{"formula": "tetragonal Cd3 Li4 P4 Zn1", "sg": "I-42m", "xc": "r2SCAN meta-GGA", "unit cell volume (24 atoms) [Å³]": 430.8}
{"formula": "rhombohedral Bi1 In1 Mn1 Te4", "sg": "R3m", "xc": "PBE+D3(BJ)", "volume of the unit cell (hexagonal axes, Z = 3) [Å³]": 612.3, "volume per atom [Å³]": 29.16}